LiAgSO4 [I-4, #82], (100) face, thickness t = 12.7 Å by DFT-HSE06 → ⟨d_NN⟩ 1.657 angstrom, distance between the top and bottom atomic planes of the slab 12.26 angstrom, smallest interatomic separation 1.454 angstrom
Rb2Ag2NpTe4 [C2/m, #12] by r²SCAN+rVV10 shifted to the HSE06 gap → theoretical E_onset − E_g 0.42 eV, direct absorption onset at α = 10 μm⁻¹ 1.71 eV, absorption coefficient at 589 nm from direct transitions 11 per μm, η_max of an ideal 0.5 μm thick solar cell (direct transitions only) 17.0 %
CaInF5 [Immm, #71] by r²SCAN shifted to the HSE06 gap → direct absorption onset at α = 1 μm⁻¹ 7.79 eV, theoretical E_onset − E_g 0.43 eV, direct absorption onset at α = 10 μm⁻¹ 8.42 eV, absorption coefficient at 589 nm from direct transitions 0.00 per μm, η_max of an ideal 0.5 μm thick solar cell (direct transitions only) 0.0 %
HfTeS [P3m1, #156] by r²SCAN+rVV10 → interband transition threshold 0.78 eV, quasi-static Q_LSPR (−ε_1/ε_2) at 633 nm 0.13, total solar absorptance of an opaque surface 59 %, hyperbolic bandwidth 0.00 eV, interband ε_2 averaged over 800–2500 nm 5.6
ZnInGaAs2S [Cm, #8] by DFT-HSE06 → theoretical direct band gap 1.26 eV
InF3 [R-3c] by DFT-r2SCAN → electronic part of the relative permittivity (ε_el) 2.23, lattice contribution to the permittivity ε_latt 3.83, refractive index n 1.49, Δn 0.016, electronic zero-frequency reflectivity R(0) 0.039, electronic polarisability 4.09 Å³ per formula unit; vs observed: refractive index = 1.453 (at 589 nm)
Ba3SrMg4 [P4/mmm] by DFT-PBEsol → volume per atom 38.2 Å^3/atom
FeCo3 [P4/mmm, #123] by DFT-PBEsol → current-weighted average electron MFP ⟨ℓ⟩ at 300 K 42 nm, net majority-spin polarisation of the electric current 87 %
Ti2Si [I4/mcm, #140] by DFT-r2SCAN → bulk elastic modulus 149 GPa
Bi14O16(SeO4)5 [C2, #5], bismuth vacancy, on the 4c site with fractional coordinates (0.24, 0, 0.82) by r²SCAN with HSE06 band edges → number of unpaired spins in charge state +1 2, number of unpaired spins in charge state -3 0.00
AgBiSCl2 [Cmcm, #63] by DFT-r2SCAN → electric field gradient (EFG) V_zz at sulfur nuclei -7.20 ×10²¹ V/m², sulfur electric field gradient (EFG) asymmetry parameter 0.33, magnitude of the S quadrupole coupling constant 12.1 MHz, max. NQR freq. (S) 6.15 MHz, electric field gradient (EFG) V_zz at chlorine nuclei 5.75 ×10²¹ V/m², chlorine electric field gradient (EFG) asymmetry parameter 0.32
C13H16O2 [C2, #5] by r²SCAN+rVV10 → E_hull 138 meV per atom, E_coh 4.82 eV/atom, mass per unit volume 1.26 g/cc
Y2IrPtGa4 [Amm2], 193Ir Mössbauer spectrum by DFT-r2SCAN → δ(Ir) relative to metallic Ir 0.30 mm/s
Li2Ca3N6 [Pmma, #51] by DFT-r2SCAN → small-sphere absorption in water over the 400–700 nm range 53 μm²/μm³, small-sphere absorption in water over the 700–1350 nm range 8.8 μm²/μm³
Ba2Pd7Al12 [P-6, #174] by DFT-r2SCAN (remark: metallic, and in good metals electrons carry most of the heat) → ratio of bulk modulus to shear modulus 2.94, speed of longitudinal sound waves 4.92 km s⁻¹, transverse acoustic velocity 2.38 km s⁻¹, mean sound speed 2.68 km s⁻¹, θ_D 305 K, lower limit of lattice thermal conductivity 0.79 W/(m K)
Ru3Rh5 [Pmm2] by DFT-r2SCAN → stiffness matrix element C11 518 GPa, stiffness matrix element C12 188 GPa, stiffness matrix element C13 186 GPa, stiffness matrix element C22 573 GPa, stiffness matrix element C23 188 GPa, stiffness matrix element C33 504 GPa